Simulation summary

Within r2SCAN meta-GGA, RhTa$_3$Ge$_2$C (space group No. 156) is found to have an elongation of the crystal's equilibrium form of 1, a flatness of the equilibrium crystal shape of 1.11, a relative area of the most exposed facet family in the Wulff construction of 37 %, a surface energy weighted by Wulff facet area fractions of 1.41 J/m2, an energy of formation for a particle 5 nanometres in size of -0.147 eV atom⁻¹ and a Wadell sphericity of the Wulff polyhedron of 0.89. TaSe$_2$ (space group No. 42) was studied in r2SCAN+rVV10, where its energy above the convex hull equals 0.0 meV/atom, its ρ equals 8.29 g cm⁻³ and its SOC-corrected formation energy equals -0.935 eV atom⁻¹. As measured, TaSe2 (α) has a density of 8.6 g/cm³. Within DFT (PBEsol), Ga$_2$In$_2$LuN$_5$ (space group No. 44) is found to have a formation energy per atom of -0.5 eV atom⁻¹. Within r2SCAN+rVV10, Y3NTe3 (space group P21/c) is found to have a cell volume per atom of 28 Å³/atom.